compound; symmetry; method; remark; result
PtPdSe4; P2/m; rev-vdW-DF2; -; "unit cell volume (Z = 1) 121.4 Å³; volume per atom 20.23 Å³"
InCd₂NaS₄; I4̄2m, no. 121; r2SCAN; -; "unit cell volume (Z = 2) 416.5 Å³; volume per atom 26.03 Å³"
LaCo2; R-3m; PBE; -; "volume of the conventional unit cell (hexagonal axes) 294.1 Å³; number of formula units Z 6"
Sr₂SeTe; P4/mmm, no. 123; r2SCAN; -; "unit cell volume 138.0 Å³; number of atoms in the cell 4"
ScLaOS₂; P4/nmm, no. 129; vdW-DF2; -; volume of the conventional unit cell (10 atoms) 219.5 Å³
Pb₂SSe; R3̄m, no. 166; r2SCAN; -; "cell volume V (hexagonal axes) 336.5 Å³; number of formula units Z 3"
Cs₂HgCl₄ (cesium tetrachloromercurate); I4/mmm, no. 139; r2SCAN; -; unit cell volume (Z = 2) 492.5 Å³
GaNbO₄ (gallium niobate); Pmc2₁, no. 26; PBE; -; unit cell volume (Z = 2) 152.4 Å³
LaCd₅Sr₄; P4/mmm, no. 123; r²SCAN+rVV10; -; "unit cell volume 316.5 Å³; number of atoms in the cell 10; volume per atom 31.65 Å³"
LuIr3B2; P6/mmm; PBEsol; -; conventional cell volume (6 atoms) 78.12 Å³
LuOI; P4/nmm; BEEF-vdW; -; cell volume (6 atoms) 149.8 Å³
C15 Pd₂Ca; Fd3̄m, no. 227; PET-OMat-S (machine-learned potential); -; "conventional cell volume (24 atoms) 463.7 Å³; volume per atom 19.32 Å³"
MgIn8; I4/mmm; r2SCAN; -; "volume of the conventional unit cell 456.7 Å³; number of atoms in the cell 18; volume per atom 25.37 Å³"
Mo₁₂In₈O₄₇; P1, no. 1; r2SCAN; -; cell volume (67 atoms) 1219 Å³
SnMnTlBr₅; C2/c, no. 15; r²SCAN+U+rVV10; -; "unit-cell volume 1109 Å³; number of atoms in the cell 32"
cubic perovskite silver tantalate; -; PET-OMat-S (machine-learned potential); -; "unit-cell volume 63.87 Å³; number of atoms in the cell 5"
SC16 gallium arsenide; Pa3̄, no. 205; r2SCAN; -; conventional cell volume (16 atoms) 337.3 Å³
TiCs₂H₆; R32, no. 155; r2SCAN; -; "cell volume V (hexagonal axes) 618.6 Å³; number of formula units Z 3"
MgPdS₂O₈; P2₁/c, no. 14; r2SCAN; -; "unit cell volume 278.4 Å³; number of formula units Z 2"
Ga₃P₂As; Pmn2₁, no. 31; PBEsol; -; volume of the unit cell (12 atoms) 251.0 Å³
AsSbSTe2; R3m; PBE+D3(BJ); -; "volume of the conventional unit cell (hexagonal axes, 15 atoms) 397.1 Å³; volume per atom 26.47 Å³"
Zn₈Cu; I4/mmm, no. 139; PET-MAD-S 1.6 (machine-learned potential); -; "unit-cell volume 248.1 Å³; number of formula units Z 2"
SrMn2O4; P21/m; r²SCAN+rVV10; -; cell volume (Z = 2) 159.7 Å³
OsNaK₂O₆; Fmm2, no. 42; r2SCAN; -; "volume of the conventional unit cell 580.8 Å³; number of formula units Z 4"
Cu₂CsI₃; Cmcm, no. 63; PET-OMAD-S (machine-learned potential); -; "unit-cell volume 803.2 Å³; number of atoms in the cell 24"
Al₂Cu₂Te₃S; C2, no. 5; r²SCAN+rVV10; -; "volume of the unit cell 392.6 Å³; number of formula units Z 2"
Cu₂CoSnS₄ (copper cobalt tin sulfide); I4̄2m, no. 121; PET-OMat-S (machine-learned potential); not the ground state; "unit cell volume 316.2 Å³; number of atoms in the cell 16"
CuSiO₃ (copper metasilicate); Cm, no. 8; PBEsol; -; "unit-cell volume (20 atoms) 194.2 Å³; volume per atom 9.709 Å³"
TaBiBa₂O₆; Amm2, no. 38; PBEsol; -; "volume of the conventional unit cell 332.2 Å³; number of atoms in the cell 20; volume per atom 16.61 Å³"
Gd4Zr3O12; P-1; r2SCAN; -; conventional cell volume (38 atoms) 515.3 Å³
HgCdSe₄C₄N₄; I4̄, no. 82; r2SCAN; -; "conventional cell volume 642.6 Å³; number of formula units Z 2; volume per atom 22.95 Å³"
fluorite-type silica; -; rigid-ion Morse (force field); -; "volume of the unit cell 98.21 Å³; number of atoms in the cell 12"